Computed values

| Crystal | Symmetry | Case | Functional | Remark | Result |
|---|---|---|---|---|---|
| NaBiCu2F8 | I422 | - | r²SCAN | - | isochoric specific heat capacity (298 K) 0.511 J g⁻¹ K⁻¹ |
| BaCaZnP2 | Cmc21 | electron carriers | r2SCAN + SOC | The undoped crystal's own electrons and holes change the coefficient by 10 μV/K or more up to 10¹⁸ per cm³ at 900 K, and the second set's often at heavier doping and lower temperature too. Those values hang on the gap, and on giving electrons and holes the same relaxation time. r2SCAN usually makes a gap too narrow. HSE06 gives these bands a gap of 1.18 eV | thermoelectric power (TEP) at 900 K with doping of 1e+18 per cubic centimetre -467 μV/K; thermoelectric power (TEP) at 900 K with doping of 1e+19 per cubic centimetre -354 μV/K; thermoelectric power (TEP) at 900 K with doping of 1e+20 per cubic centimetre -175 μV/K; thermoelectric power (TEP) at 900 K with doping of 1e+21 per cubic centimetre -80 μV/K |
| Sr3Y2O6 | I4/mmm | - | GGA-PBEsol | - | electron band mass 0.39 m₀ |
| sinoite (Si2N2O) | - | oxygen-on-nitrogen antisite neighboring an aluminum-on-silicon substitution | r²SCAN | - | lowest energy found at a separation of 3.21 Å relative to the nearest-neighbor pair (charge state 0) 0.81 eV; lowest energy found at a separation of 3.23 Å relative to the nearest-neighbor pair (charge state 0) 0.82 eV; lowest energy found at a separation of 3.47 Å relative to the nearest-neighbor pair (charge state 0) 0.82 eV; lowest energy found at a separation of 3.89 Å relative to the nearest-neighbor pair (charge state 0) 0.90 eV; lowest energy found at a separation of 3.9 Å relative to the nearest-neighbor pair (charge state 0) 0.89 eV |
| SrZrAu2 | P4/mmm | lattice parameters set to SrZrPt2 values | GGA-PBEsol | - | basal-plane resistivity scaling figure of merit (ρ0λ) 8.415 10⁻¹⁶ Ω m²; c-axis resistivity scaling figure of merit (ρ0λ) 31.63 10⁻¹⁶ Ω m² |
| Ba3Al3N5 | P-1 | - | Boltzmann equation in r2SCAN | - | ratio of coherence conductivity κc to total lattice thermal conductivity κL at 300 K (BTE with the r2SCAN functional) 7.80 %; ratio of κL in the most conductive direction to that in the least conductive at 300 K (Boltzmann transport, r²SCAN) 1.28; r2SCAN phonon thermal conductivity κph in the direction of poorest heat conduction at 300 K 3.81 W/mK; mean fractional phonon linewidth at T = 300 K from r²SCAN Boltzmann transport calculations 1.33 %; mean κ_lat at T = 300 K obtained by solving the phonon Boltzmann equation with r2SCAN force constants 4.35 W/mK |
| RuPt3 | P4/nmm | - | LDA | - | density of states N(E) averaged over approximately EF ± 0.2 eV 1.315 states/eV per atom |
| Ca3NbO5 | P63/mmc | - | r²SCAN | the magnetic order is undecided | magnetization M 0.00 μ_B/atom |